Crystal	Symmetry	Method	Result
CrMo2	Cmcm, orthorhombic	r2SCAN meta-GGA	number of 4d electrons per molybdenum atom in filled states 5.2; band center ε_4d − EF of occupied Mo states -2.91 eV; number of 3d electrons per chromium atom in filled states 5.1; band center ε_3d − EF of occupied Cr states -2.29 eV
LaNi2GaSb	P4/nmm	r2SCAN meta-GGA	number of 5d electrons per lanthanum atom in filled states 2.3; band center ε_5d − EF of occupied La states -2.51 eV; number of 4f electrons per lanthanum atom in filled states 0.2; band center ε_4f − EF of occupied La states -1.74 eV; number of 3d electrons per nickel atom in filled states 8.9; band center ε_3d − EF of occupied Ni states -1.69 eV